Computed values

Crystal & Space group & System & Method & Remark & Result \\
\hline
trigonal BiAlAsO6 & #163 & - & r2SCAN & - & perceptual lightness L* 50; redness (a*) -8; b* -9; C*ab 12 \\
orthorhombic LaPd5Sb2 & #71 & - & r2SCAN & - & ε′(633 nm) -2.9; imaginary dielectric function ε2(633 nm) 14 \\
orthorhombic LaBeGe2 & #63 & - & r2SCAN & - & unscreened plasma frequency 4.90 eV; √⟨v_F²⟩ 7.48 ×10⁵ m/s; interconnect figure of merit ρλ 17.5 ×10⁻¹⁶ Ω m²; lowest free-carrier plasma energy 2.20 eV; ωp,max 6.12 eV; ρ0λ along the best axis 11.6 ×10⁻¹⁶ Ω m² \\
monoclinic NdGaTe2 & #11 & - & r2SCAN & 4f moments left out & net spin moment 0.0 μB/atom \\
TiCuB & P-3m1 & -1.5% biaxial strain in the (0001) plane & PBEsol & - & volume 11 Å³ per atom \\
orthorhombic Sc3GeSe2 (001) surface & #71 & - & r2SCAN & - & surface energy γ 0.9 J m⁻² \\
amorphous silicon-oxygen (33.3 at.% Si and 66.7 at.% O) & - & F atom occupying an O site, site average & HSE06 & this method missed its lab check; a learned potential made the glass; HSE06 spreads holes too much in silica & vertical charge transition level above the VBM, charge 0 to +1 1.74 eV; vertical charge transition level below the CBM, charge 0 to +1 5.75 eV; vertical charge transition level above the VBM, charge 0 to -1 7.40 eV; vertical charge transition level below the CBM, charge 0 to -1 0.10 eV; vertical charge transition level above the VBM, charge -1 to 0 2.59 eV; vertical charge transition level below the CBM, charge -1 to 0 4.91 eV \\
Nb3AsSe3 & P63/m & - & r2SCAN & - & volume 22 Å³ per atom \\
CaWO4 & I41/a & +2% biaxial strain in the (100) plane & PBEsol & doubtful & directionally averaged hole effective mass (harmonic mean) 2.020 mₑ \\
rhombohedral Ag3TaSSe3 & #160 & - & DD-PBE0 & - & computed direct band gap 3.457 eV \\
tetragonal BeZnTe2 & #115 & -1.6% [110] uniaxial strain & HSE06 & - & computed VBM–CBM gap 2.4 eV \\
orthorhombic ScZrGa3 & #63 & - & r2SCAN & - & Zr quadrupolar coupling constant CQ (absolute value) 22.1 MHz; frequency of the uppermost Zr NQR line 6.46 MHz \\